With r2SCAN+rVV10, we obtain for C6H16N2O10Te2V2 (P-1) an elastic shear modulus of 16.0 GPa, an elastic modulus of 40.6 GPa, a Poisson's ratio of 0.27, a volumetric mass density of 2.82 g/cm3, a bulk modulus under hydrostatic loading of 26.2 GPa and an AU of 2.8.

Calculations on AlB2P3 (P3m1) (-1.5% axial strain in the [0001] direction) with r2SCAN meta-GGA (remark: without LO-TO splitting) yield a highest-frequency Γ mode without LO–TO splitting of 782 1/cm.

Calculations on SnCuYSeS2 (Cmcm) with r2SCAN shifted to the HSE06 gap yield a theoretical absorption threshold measured from the band-gap energy of 0.61 eV, a photon energy at which the direct absorption coefficient reaches 10 μm⁻¹ of 2.77 eV, a direct-transition absorption coefficient α(589 nm) of 0.00 per μm and a photovoltaic efficiency limit of a 0.5 μm film from direct optical transitions of 12.1 %.

Calculations on C18H48Ge4Si (R3) with r2SCAN+rVV10 yield a me* in the ab plane of 0.78 m₀ and a me* along c of 1.4 m₀.

Calculations on BiLaS (P4/nmm) with PBEsol+SOC yield an EPC constant λ of 0.18, a relative contribution of the three lowest phonon branches to λ of 34 %, a superconducting transition temperature of 0.00 K, an anisotropic superconducting transition temperature of 0.00 K, a renormalized Sommerfeld coefficient γ0(1 + λep) of 1.3 mJ/(K² mol of formula units) and a Fermi-level density of states g(EF) summed over spin of 0.16 per eV per atom.

With HSE06 hybrid DFT, we obtain for Co3Ag2PdSb6 (R-3) a theoretical E_gap of 0.0 eV.

With r2SCAN meta-GGA, we obtain for SbP4O12 (P21) a theoretical E_gap of 0.6 eV.

Calculations on InRbS2 (C2/c) with r2SCAN+rVV10 yield a hole effective mass along b of 1.6 m₀, a hole effective mass along a of 1.6 m₀ and an effective hole mass along the ab-plane normal of 17 m₀.

With DFT (PBEsol), we obtain for Rb4KH5 (R-3m) (on the lattice of Cs4KH5) a lowest zone-center optical phonon frequency (negative if imaginary) of 27.14 1/cm, an orientationally averaged electronic relative permittivity εr,∞ of 2.832, a zero-frequency electronic refractive index (directional average) of 1.683 and a double refraction (ne − no) of 0.002.

With r2SCAN+U+rVV10 shifted to the HSE06 gap, we obtain for TiAuF6 (P-1) a principal refractive index at 589 nm (54° from b) of 1.69, a RI at 589 nm (25° from the c axis) of 1.84 and a refractive index at 589 nm in a direction 28° from the a axis of 1.86.

Calculations on MnCrP2O8 (P2_1/m) with r2SCAN meta-GGA yield an offset of the first spectral maximum above the first inflection of 0.9 eV.

Calculations on InScY2N4 (Cmmm) with DFT (PBEsol) yield a speed of sound (shear waves, polycrystal) of 4.337 km/s and a Debye temperature (elastic) of 605.3 K.

Calculations on TiBa2Se4 (Pnma) with HSE06 hybrid DFT yield a theoretical E_gap of 2.4 eV.

Calculations on hexagonal LaCu2(0001) on tetragonal SrO2(001) with r2SCAN+rVV10 with HSE06 band edges (remark: this method failed a lab check: a barrier's change between two metals on one substrate) yield an electron injection barrier of 1.32 eV and a hole injection barrier of 3.39 eV.

Calculations on Zr2Mg (I4/mmm) with r2SCAN meta-GGA yield an intensity reflection coefficient at 450 nm of 57 %, an intensity reflection coefficient at 550 nm of 57 %, an intensity reflection coefficient at 633 nm of 58 % and an intensity reflection coefficient at 650 nm of 58 %.

Calculations on CuBSeS (Cc) with DD-RSH-CAM with spin-orbit coupling yield a theoretical DD-RSH-CAM direct–fundamental gap difference Eg,dir − Eg of 0.00 eV.